Pb₂HfSe₄ (Pbam) by r2SCAN+rVV10 → magnetic moment per formula unit 0.00 μB
Fe₅Co₆Ge (Immm) by PBEsol → total spin moment per formula unit 23.00 μB